Computed values

Pd2AuO4 (I4_1/a, no. 88)
functional: r2SCAN meta-GGA
E_hull: 0.0 meV/atom
cohesive energy E_c: 3.72 eV atom⁻¹
N(E_F): 0.18 per eV per atom
band-structure Sommerfeld coefficient γ_band: 2.94 mJ/(mol K²)
density: 9.30 g/cm³
formation energy E_f calculated with spin–orbit coupling (SOC): -0.447 eV atom⁻¹

Ba5Mg19Si12 (P-62m, no. 189)
functional: r2SCAN meta-GGA
E_hull: 0.0 meV/atom
cohesive energy E_c: 3.07 eV atom⁻¹
N(E_F): 0.03 per eV per atom
band-structure Sommerfeld coefficient γ_band: 2.9 mJ/(mol K²)
density: 2.96 g/cm³

Mn3Al2Si3 (P-1, no. 2)
functional: r2SCAN meta-GGA
E_hull: 78 meV/atom
cohesive energy E_c: 4.10 eV atom⁻¹
N(E_F): 0.31 per eV per atom
band-structure Sommerfeld coefficient γ_band: 5.84 mJ/(mol K²)
density: 4.94 g/cm³

LaRuIn4 (Cmcm, no. 63)
functional: r2SCAN meta-GGA
E_hull: 35 meV/atom
cohesive energy E_c: 3.73 eV atom⁻¹
N(E_F): 0.47 per eV per atom
band-structure Sommerfeld coefficient γ_band: 6.60 mJ/(mol K²)
density: 8.10 g/cm³

Ni2AsSe2 (P6_3/mmc, no. 194)
functional: r2SCAN+rVV10
E_hull: 11 meV/atom
cohesive energy E_c: 4.00 eV atom⁻¹
N(E_F): 0.43 per eV per atom
band-structure Sommerfeld coefficient γ_band: 5.10 mJ/(mol K²)
density: 6.98 g/cm³

SrPt2Zn5 (Immm, no. 71)
functional: r2SCAN meta-GGA
E_hull: 68 meV/atom
cohesive energy E_c: 3.07 eV atom⁻¹
N(E_F): 0.42 per eV per atom
band-structure Sommerfeld coefficient γ_band: 7.92 mJ/(mol K²)
density: 8.96 g/cm³
formation energy E_f calculated with spin–orbit coupling (SOC): -0.488 eV atom⁻¹

NbSiSb (P4/nmm)
functional: r2SCAN meta-GGA
E_hull: 0.0 meV/atom
cohesive energy E_c: 5.01 eV atom⁻¹
N(E_F): 0.16 per eV per atom
band-structure Sommerfeld coefficient γ_band: 1.11 mJ/(mol K²)
density: 7.35 g/cm³
formation energy E_f calculated with spin–orbit coupling (SOC): -0.462 eV atom⁻¹

Ca2TaNbN4 (P2/m, no. 10)
functional: r2SCAN meta-GGA
E_hull: 36 meV/atom
cohesive energy E_c: 6.12 eV atom⁻¹
N(E_F): 0.35 per eV per atom
band-structure Sommerfeld coefficient γ_band: 6.56 mJ/(mol K²)
density: 7.06 g/cm³
formation energy E_f calculated with spin–orbit coupling (SOC): -1.406 eV atom⁻¹

ZrNbRu2 (P4/mmm, no. 123)
functional: r2SCAN meta-GGA
E_hull: 56 meV/atom
cohesive energy E_c: 6.64 eV atom⁻¹
N(E_F): 0.73 per eV per atom
band-structure Sommerfeld coefficient γ_band: 6.88 mJ/(mol K²)
density: 9.71 g/cm³

NiSb3 (Im-3, no. 204)
functional: r2SCAN meta-GGA
E_hull: 15 meV/atom
cohesive energy E_c: 3.20 eV atom⁻¹
N(E_F): 0.63 per eV per atom
band-structure Sommerfeld coefficient γ_band: 5.88 mJ/(mol K²)
density: 7.26 g/cm³
formation energy E_f calculated with spin–orbit coupling (SOC): -0.126 eV atom⁻¹

LaNiRhGa2 (P4/nmm, no. 129)
functional: r2SCAN meta-GGA
E_hull: 0.0 meV/atom
cohesive energy E_c: 4.69 eV atom⁻¹
N(E_F): 0.47 per eV per atom
band-structure Sommerfeld coefficient γ_band: 5.55 mJ/(mol K²)
density: 8.14 g/cm³

Ca2Pd6SiB (R-3m)
functional: r2SCAN meta-GGA
E_hull: 55 meV/atom
cohesive energy E_c: 4.64 eV atom⁻¹
N(E_F): 0.35 per eV per atom
band-structure Sommerfeld coefficient γ_band: 8.2 mJ/(mol K²)
density: 7.31 g/cm³

ScPt6Zn (P4/mmm, no. 123)
functional: r2SCAN meta-GGA
E_hull: 0.0 meV/atom
cohesive energy E_c: 5.71 eV atom⁻¹
N(E_F): 0.76 per eV per atom
band-structure Sommerfeld coefficient γ_band: 14.32 mJ/(mol K²)
density: 17.44 g/cm³
formation energy E_f calculated with spin–orbit coupling (SOC): -0.728 eV atom⁻¹

ScMg5Cu6 (Cmmm, no. 65)
functional: r2SCAN meta-GGA
E_hull: 69 meV/atom
cohesive energy E_c: 3.09 eV atom⁻¹
N(E_F): 0.36 per eV per atom
band-structure Sommerfeld coefficient γ_band: 10.2 mJ/(mol K²)
density: 4.87 g/cm³

MnIr5 (P2/m, no. 10)
functional: r2SCAN meta-GGA
E_hull: 18 meV/atom
cohesive energy E_c: 6.64 eV atom⁻¹
N(E_F): 0.77 per eV per atom
band-structure Sommerfeld coefficient γ_band: 10.92 mJ/(mol K²)
density: 20 g/cm³
formation energy E_f calculated with spin–orbit coupling (SOC): -0.167 eV atom⁻¹

Pd3Ge (I4/mcm)
functional: r2SCAN meta-GGA
E_hull: 21 meV/atom
cohesive energy E_c: 4.46 eV atom⁻¹
N(E_F): 0.15 per eV per atom
band-structure Sommerfeld coefficient γ_band: 1.36 mJ/(mol K²)
density: 10.93 g/cm³

Sr2PtCuAl4 (Amm2, no. 38)
functional: r2SCAN meta-GGA
E_hull: 8 meV/atom
cohesive energy E_c: 4.04 eV atom⁻¹
N(E_F): 0.46 per eV per atom
band-structure Sommerfeld coefficient γ_band: 8.56 mJ/(mol K²)
density: 5.12 g/cm³
formation energy E_f calculated with spin–orbit coupling (SOC): -0.596 eV atom⁻¹

Ni7IrPt4 (P-3m1, no. 164)
functional: r2SCAN meta-GGA
E_hull: 62 meV/atom
cohesive energy E_c: 5.24 eV atom⁻¹
N(E_F): 0.74 per eV per atom
band-structure Sommerfeld coefficient γ_band: 20.9 mJ/(mol K²)
density: 14.9 g/cm³
formation energy E_f calculated with spin–orbit coupling (SOC): -0.034 eV atom⁻¹

Sc2MgGa (Fm-3m)
functional: r2SCAN meta-GGA
E_hull: 47 meV/atom
cohesive energy E_c: 3.52 eV atom⁻¹
N(E_F): 0.65 per eV per atom
band-structure Sommerfeld coefficient γ_band: 6.12 mJ/(mol K²)
density: 3.78 g/cm³

Na3Zn2O4 (Pnnm, no. 58)
functional: r2SCAN meta-GGA
E_hull: 62 meV/atom
cohesive energy E_c: 3.39 eV atom⁻¹
N(E_F): 0.40 per eV per atom
band-structure Sommerfeld coefficient γ_band: 8.46 mJ/(mol K²)
density: 3.95 g/cm³

RaPa4O10 (I4/mmm)
functional: r2SCAN meta-GGA
E_hull: 0.0 meV/atom
cohesive energy E_c: 7.46 eV atom⁻¹
N(E_F): 0.28 per eV per atom
band-structure Sommerfeld coefficient γ_band: 9.8 mJ/(mol K²)
density: 10.06 g/cm³
formation energy E_f calculated with spin–orbit coupling (SOC): -3.786 eV atom⁻¹

Ti4MnRh3 (P4/mmm, no. 123)
functional: r2SCAN meta-GGA
E_hull: 28 meV/atom
cohesive energy E_c: 5.46 eV atom⁻¹
N(E_F): 0.84 per eV per atom
band-structure Sommerfeld coefficient γ_band: 15.84 mJ/(mol K²)
density: 8.09 g/cm³

Pt6Ge2Si (P-62m, no. 189)
functional: r2SCAN meta-GGA
E_hull: 73 meV/atom
cohesive energy E_c: 5.64 eV atom⁻¹
N(E_F): 0.21 per eV per atom
band-structure Sommerfeld coefficient γ_band: 4.41 mJ/(mol K²)
density: 16.4 g/cm³
formation energy E_f calculated with spin–orbit coupling (SOC): -0.421 eV atom⁻¹

BaNi2P4 (Fddd, no. 70)
functional: r2SCAN meta-GGA
E_hull: 25 meV/atom
cohesive energy E_c: 4.29 eV atom⁻¹
N(E_F): 0.37 per eV per atom
band-structure Sommerfeld coefficient γ_band: 6.02 mJ/(mol K²)
density: 5.17 g/cm³

SmPd2Ga (Pnma, no. 62)
functional: r2SCAN meta-GGA
E_hull: 0.0 meV/atom
N(E_F): 0.48 per eV per atom
band-structure Sommerfeld coefficient γ_band: 4.52 mJ/(mol K²)
density: 9.60 g/cm³

Cu8Au3 (C2/m)
functional: r2SCAN meta-GGA
E_hull: 8 meV/atom
cohesive energy E_c: 3.80 eV atom⁻¹
N(E_F): 0.28 per eV per atom
band-structure Sommerfeld coefficient γ_band: 7.3 mJ/(mol K²)
density: 12.57 g/cm³
formation energy E_f calculated with spin–orbit coupling (SOC): -0.047 eV atom⁻¹

V3GaC (Cmcm, no. 63)
functional: r2SCAN meta-GGA
E_hull: 15 meV/atom
cohesive energy E_c: 5.38 eV atom⁻¹
N(E_F): 0.54 per eV per atom
band-structure Sommerfeld coefficient γ_band: 6.40 mJ/(mol K²)
density: 6.49 g/cm³

YSc5 (R32, no. 155)
functional: r2SCAN meta-GGA
E_hull: 28 meV/atom
cohesive energy E_c: 4.02 eV atom⁻¹
N(E_F): 0.84 per eV per atom
band-structure Sommerfeld coefficient γ_band: 11.88 mJ/(mol K²)
density: 3.29 g/cm³

EuSn(AsO4)2 (C2/m, no. 12)
functional: r2SCAN meta-GGA
E_hull: 59 meV/atom
cohesive energy E_c: 4.70 eV atom⁻¹
N(E_F): 0.32 per eV per atom
band-structure Sommerfeld coefficient γ_band: 9.0 mJ/(mol K²)
density: 5.33 g/cm³
formation energy E_f calculated with spin–orbit coupling (SOC): -1.875 eV atom⁻¹

Hf2TiNbC4 (P2/m)
functional: r2SCAN meta-GGA
E_hull: 22 meV/atom
cohesive energy E_c: 7.74 eV atom⁻¹
N(E_F): 0.21 per eV per atom
band-structure Sommerfeld coefficient γ_band: 3.92 mJ/(mol K²)
density: 9.78 g/cm³
formation energy E_f calculated with spin–orbit coupling (SOC): -0.949 eV atom⁻¹

TiFe4Ga (F-43m, no. 216)
functional: r2SCAN meta-GGA
E_hull: 76 meV/atom
cohesive energy E_c: 4.49 eV atom⁻¹
N(E_F): 0.45 per eV per atom
band-structure Sommerfeld coefficient γ_band: 6.30 mJ/(mol K²)
density: 7.39 g/cm³

Sr3Ca12Ag (P4/mmm)
functional: r2SCAN meta-GGA
E_hull: 73 meV/atom
cohesive energy E_c: 2.05 eV atom⁻¹
N(E_F): 1.17 per eV per atom
band-structure Sommerfeld coefficient γ_band: 44.3 mJ/(mol K²)
density: 2.07 g/cm³